Computed values

r2SCAN+rVV10 predicts that NiCo3Se8 (C2/m) has an electron occupation of the 3d subshell per nickel atom of 8.6, a normalized first moment of the occupied Ni 3d projected density of states about EF of -2.64 eV, an electron occupation of the 3d subshell per cobalt atom of 7.7, a normalized first moment of the occupied Co 3d projected density of states about EF of -1.71 eV, an electron occupation of the 4p subshell per selenium atom of 4.3 and a normalized first moment of the occupied Se 4p projected density of states about EF of -3.48 eV. DFT-r2SCAN predicts that Fe2MnGa (P4/mmm) has an electron occupation of the 4p subshell per gallium atom of 2.7 and a normalized first moment of the occupied Ga 4p projected density of states about EF of -3.79 eV. DFT-r2SCAN gives melilite-type Pr2Be2GeO7 an electron occupation of the 2p subshell per oxygen atom of 5.0 and an occupied O 2p band centre relative to the VBM of -2.08 eV. r2SCAN+rVV10 predicts that C8H22Al2F2N2O8P2 (P-1) has an electron occupation of the 2p subshell per nitrogen atom of 3.7, an occupied N 2p band centre relative to the VBM of -6.10 eV, an electron occupation of the 1s subshell per hydrogen atom of 0.7, an occupied H 1s band centre relative to the VBM of -4.33 eV, an electron occupation of the 3p subshell per aluminum atom of 0.6 and an occupied Al 3p band centre relative to the VBM of -4.20 eV.